Simulation summary

C4H5F3O3 in P-1, at 1.5 GPa by HSE06+D3 => maximum first-shell C–neighbour separation r_max 1.537 Å, volumetric change -8.137 %
C10H8Br2F2Sb2Pt in P-1, +2% biaxial strain in the (100) plane by HSE06+D3 => maximum first-shell C–neighbour separation r_max 1.398 Å